Calculated properties

formula & space group & theory & remark & result \\
\hline
monoclinic GeHf$_{2}$N$_{8}$Si$_{3}$ & Cm & PET-MAD-S 1.6 (machine-learned potential) & - & conventional cell volume 290.0 Å³; number of formula units Z 2 \\
Tl3OCl & P63/mmc & r2SCAN+rVV10 & - & unit cell volume (Z = 2) 254.4 Å³ \\
Cu3Sb2 & P3 & r2SCAN+rVV10 & - & cell volume 1525 Å³; number of atoms in the cell 80; volume per atom 19.06 Å³ \\
orthorhombic Ge$_{2}$Si$_{2}$TaTi & F222 & DFT (LDA) & - & unit-cell volume 348.7 Å³; number of formula units Z 4; volume per atom 14.53 Å³ \\
orthorhombic BaCdPb$_{2}$ & Amm2 & SevenNet-0 (machine-learned potential) & doubtful: it relaxed to a cell whose proportions differ from the given one's by over 8% & cell volume (Z = 2) 298.7 Å³ \\
AlGaP2 & P-3m1 & PBE+D3(BJ) & - & conventional cell volume 169.8 Å³; number of formula units Z 2 \\
rhombohedral Ga$_{3}$Rh$_{4}$Sc & R$\bar{3}$m & DFT (r2SCAN) & - & conventional cell volume (hexagonal axes) 339.5 Å³; number of atoms in the cell 24 \\
L12 Au$_{3}$Ni & Pm$\bar{3}$m & EAM (force field) & - & unit cell volume (4 atoms) 62.37 Å³; volume per atom 15.59 Å³ \\